Crystal & Space group & Method & Remark & Result \\
\hline
Fe₂VAl & Fm3̄m & r2SCAN & - & total magnetic moment 0.00 μB per formula unit \\
zinc pyrophosphate & C2/c & HSE06 & - & magnetic moment 0.00 μB per formula unit \\
Fe₉S₈ & Fm3̄m & r2SCAN & - & total magnetization 0.00 μB per formula unit \\
Na₅Lu₃Fe₂O₁₀ & C2/m & r2SCAN+U & the magnetic order is undecided & total magnetic moment 10.0 μB/formula unit \\
Bi₂FeGaO₆ & R3 & r2SCAN+U & - & total magnetization 0.00 μB per formula unit \\
CuSiS3 & C2/m & LDA & - & net moment per formula unit 0.00 μB \\
Ba₂₄Sr₁₁ZnO₃₆ & Pm & r2SCAN0 & - & total magnetic moment 0.00 μB/formula unit \\
MgMoO₃ & Pnma & r2SCAN+U & - & net magnetic moment 0.00 μB/formula unit \\
MgAl & P4/mmm & r2SCAN & - & net moment per formula unit 0.00 μB \\
Co2Cu2Ni & C2/m & MS-PBEl & another spin order may be lower & total spin moment 4.24 μB per formula unit \\
Ti₂Hg₄N & P3̄m1 & r2SCAN & - & net moment 0.00 μB/formula unit \\
PbZnTi2O6 & R3 & r2SCAN & - & total spin moment per formula unit 0.00 μB \\
Y₃MgCo₄ & Pmm2 & r2SCAN & - & net moment 5.96 μB/formula unit \\
VFe₇RuPd & P4mm & r2SCAN & the magnetic order is undecided & total magnetic moment 0.00 μB per formula unit \\
MnPt₅Se & P4/mmm & r2SCAN & - & total magnetic moment per formula unit 0.00 μB \\
spinel cadmium chromium sulfide & Fd3̄m & r2SCAN+D3 & D3 may have made this false & magnetic moment 6.00 μB/formula unit \\